Computed values

Ge7S12F4 (P-4) | r2SCAN+rVV10 | density 3.26 g/cm3 | cohesive energy 3.86 eV atom⁻¹
LiZr2Ag2Al (P4/mmm) | DFT (r2SCAN) | density 6.63 g/cm3 | formation energy with respect to competing phases 57 meV atom⁻¹ | cohesive energy 3.94 eV atom⁻¹ | density of states at the Fermi energy 0.81 per eV per atom
Ag5 Co2 La4 (P2/m) | DFT (r2SCAN) | density 7.64 g/cm3
amorphous Fe-B-Cr (16 at.% B and 5 at.% Cr, balance Fe) | DFT (r2SCAN) (remark: a learned potential made the glass) | density 7.351 g/cm3 | average CN 12.315 | mean bond length 2.504 Å | E_form 0.080 eV atom⁻¹
Ge1 Mo1 Pt1 (Pnma) | DFT (r2SCAN) | density 13.23 g/cm3 | mean nearest-neighbor separation 2.471 Å | lattice parameter a 5.976 Å | cell parameter along the b axis 4.095 Å | length of lattice vector c 7.459 Å | ⟨d⟩ from the Mo site to its 15 NNs 2.968 Å
Ag2 As1 K1 Se4 (I-42m) | r2SCAN+rVV10 | density 5.10 g/cm3 | formation energy with respect to competing phases 17 meV atom⁻¹ | cohesive energy 3.03 eV atom⁻¹
LiRuO3 (R-3) | DFT (r2SCAN) | density 4.91 g/cm3 | formation energy with respect to competing phases 26 meV atom⁻¹ | cohesive energy 4.73 eV atom⁻¹
Ba1 Cu2 O2 (I4_1/amd) | r2SCAN+rVV10 | density 6.08 g/cm3 | formation energy with respect to competing phases 7 meV atom⁻¹ | cohesive energy 4.76 eV atom⁻¹
amorphous silicon tantalum scandium oxide (Si0.79Ta0.16Sc0.05O2.055) | a learned potential | density 3.071 g/cm3 | total atom concentration 65.476 atoms/nm³ | mean cation coordination number 4.227
amorphous Co-Fe-B (38 at.% Fe and 20 at.% B, balance Co) | DFT (r2SCAN) (remark: a learned potential made the glass) | density 7.843 g/cm3 | average CN 12.23 | mean bond length 2.445 Å | E_form 0.005 eV atom⁻¹
Na2 O6 Te1 Ti1 (R3) | r2SCAN+rVV10 | density 4.33 g/cm3 | formation energy with respect to competing phases -41 meV atom⁻¹ | cohesive energy 4.85 eV atom⁻¹
vaterite-type terbium borate (C2/c) | DFT (r2SCAN) | density 6.57 g/cm3 | formation energy with respect to competing phases -83 meV atom⁻¹
Ca1 Ga1 Sb2 (P2_1/m) | DFT (r2SCAN) | density 5.43 g/cm3 | formation energy with respect to competing phases 152 meV atom⁻¹ | cohesive energy 3.02 eV atom⁻¹ | density of states at the Fermi energy 0.34 per eV per atom
Cd1 N1 Zr2 (P6_3/mmc) | DFT (r2SCAN) | density 7.31 g/cm3 | formation energy with respect to competing phases -2 meV atom⁻¹ | cohesive energy 5.39 eV atom⁻¹ | density of states at the Fermi energy 0.37 per eV per atom
amorphous Ga13Ge12Si8S67 | a learned potential | density 2.456 g/cm3 | total atom concentration 35.636 atoms/nm³ | mean coordination number (MCN) 2.725
La3 Rh1 S7 Zn1 (P6_3) | DFT (r2SCAN) | density 4.84 g/cm3 | formation energy with respect to competing phases 42 meV atom⁻¹ | cohesive energy 5.11 eV atom⁻¹
amorphous zinc gallium aluminum oxide (Ga/(Zn+Ga+Al) = 0.29, Al/(Zn+Ga+Al) = 0.17) | r2SCAN+rVV10 (remark: a learned potential made the glass) | density 4.928 g/cm3 | elastic modulus 97.471 GPa | mean cation coordination number 4.252 | mean bond length 1.916 Å | E_form -1.999 eV atom⁻¹
Mo1 N2 Ti1 (P6_3/mmc) | DFT (r2SCAN) | density 7.33 g/cm3 | cohesive energy 6.01 eV atom⁻¹ | density of states at the Fermi energy 0.689 per eV per atom
Al2CS (I-42d) | DFT (r2SCAN) | density 2.67 g/cm3 | formation energy with respect to competing phases -23 meV atom⁻¹ | cohesive energy 5.16 eV atom⁻¹
Ba2AuNiSb2 (P-6m2) | DFT-PBEsol | density 7.435 g/cm3 | mean nearest-neighbor separation 2.922 Å | lattice parameter a 4.561 Å | length of lattice vector c 9.595 Å | ⟨d⟩ from the Au site to its 3 NNs 2.633 Å
ordered CdTe0.5Se0.5 (P-4m2) | r2SCAN+rVV10 | density 5.71 g/cm3 | formation energy with respect to competing phases 15 meV atom⁻¹ | cohesive energy 2.57 eV atom⁻¹
L21 Co2NbAl | DFT (r2SCAN) | density 7.56 g/cm3 | formation energy with respect to competing phases -123 meV atom⁻¹ | cohesive energy 5.31 eV atom⁻¹ | density of states at the Fermi energy 0.20 per eV per atom
HfTi5C3 (C2/m) | DFT (r2SCAN) | density 6.11 g/cm3 | formation energy with respect to competing phases 55 meV atom⁻¹ | cohesive energy 6.55 eV atom⁻¹ | density of states at the Fermi energy 0.60 per eV per atom
Al1 P1 Se1 Zn1 (R3m) | DFT (r2SCAN) | density 3.91 g/cm3 | formation energy with respect to competing phases 9 meV atom⁻¹ | cohesive energy 3.53 eV atom⁻¹